Computed values

Task: estimate the r2SCAN result for monoclinic PdSeO$_{4}$(110) surface (C2/c) (outermost layer half a layer of Pd, subsurface 2 O).
Answer: surface energy 0.39 J/m2

Task: estimate the r2SCAN result for tetragonal CaY$_{2}$S$_{2}$F$_{4}$(001) surface (I4/mmm).
Answer: surface energy 0.56 J/m2

Q: What does r2SCAN give for cubic antiperovskite Sr$_{3}$AsN(110) surface?
A: The surface energy is 0.62 J/m2.

Q: What does r2SCAN give for monoclinic Sr$_{4}$GeN$_{4}$(11$\bar{2}$) surface (P2$_{1}$/c)?
A: The surface energy is 0.77 J/m2.

Q: What does r2SCAN give for orthorhombic SrRuO$_{3}$(121) surface?
A: The surface energy is 1.39 J/m2.

Q: What does r2SCAN give for the (10-2) surface of Ti3W (P21/m)?
A: The surface energy is 2.00 J/m2.

Task: estimate the r2SCAN result for tetragonal ReNi(201) surface (P4/mmm).
Answer: surface energy 2.80 J/m2

Task: estimate the r2SCAN result for tetragonal Cs$_{2}$PbGe(112) surface (I4$_{1}$cd).
Answer: surface energy 0.16 J/m2

Task: estimate the r2SCAN result for the (100) surface of Pd5CdP (P4/mmm).
Answer: surface energy 1.48 J/m2

Task: estimate the r2SCAN result for trigonal SrAl$_{2}$Si$_{2}$(0001) surface (P$\bar{3}$m1) (outermost layer Al, subsurface Si).
Answer: surface energy 0.89 J/m2

Task: estimate the r2SCAN result for L12 MnNi$_{3}$(110) surface (Pm$\bar{3}$m) (outermost layer half a layer of Ni, subsurface MnNi).
Answer: surface energy 2.47 J/m2

Q: What does r2SCAN give for the (100) surface of SrSc2O4 (Pnma) (ending in Sr over O)?
A: The surface energy is 1.36 J/m2.